With GGA-PBEsol, we obtain for tetragonal TaHfVO6 [P42nm, #102] a volume of the conventional unit cell (Z = 2) of 205.5 Å³.
With WC, we obtain for tetragonal BiCa2NaO [P4/mmm, #123] a volume of the conventional unit cell of 107.9 Å³ and a number of formula units Z of 1.
With r2SCAN meta-GGA, we obtain for YbPdIn [P-62m] a volume of the conventional unit cell of 196.3 Å³, a number of formula units Z of 3 and a volume per atom of 21.81 Å³.
Calculations on monoclinic MgCd4S3TeSe [Cm, #8] with r2SCAN meta-GGA yield a volume of the conventional unit cell of 548.3 Å³ and a number of formula units Z of 2.
Calculations on orthorhombic GaFeMn [Pnma, #62] with HSE06 hybrid DFT (remark: doubtful) yield a volume of the conventional unit cell (12 atoms) of 172.2 Å³ and a volume per atom of 14.35 Å³.
With MACE-MPA-0+D3(BJ) (machine-learned potential), we obtain for monoclinic NiSr2BaO4 [C2/c, #15] a volume of the conventional unit cell of 532.2 Å³ and a number of formula units Z of 4.
Calculations on tetragonal Al3Ni4Nb2Ge3 [I4/mmm, #139] with MS-B86bl yield a volume of the conventional unit cell (Z = 2) of 323.2 Å³.
With LAK, we obtain for cubic molybdenum [Im-3m, #229] a volume of the conventional unit cell (2 atoms) of 32.72 Å³.
Calculations on Na4CuP2 [R-3m] with r2SCAN meta-GGA yield a volume of the conventional unit cell (hexagonal axes, 21 atoms) of 500.4 Å³ and a volume per atom of 23.83 Å³.
With r2SCAN+rVV10, we obtain for triclinic GaSiAsO5 [P1, #1] a volume of the conventional unit cell of 413.4 Å³, a number of formula units Z of 4 and a volume per atom of 12.92 Å³.
Calculations on orthorhombic Sn2GaPtBa [Fmm2, #42] with HSE06 hybrid DFT yield a volume of the conventional unit cell (20 atoms) of 503.0 Å³.
With SevenNet-l3i5 (machine-learned potential), we obtain for rhombohedral Sb3As [R-3m, #166] a volume of the conventional unit cell (hexagonal axes, 24 atoms) of 721.8 Å³ and a volume per atom of 30.07 Å³.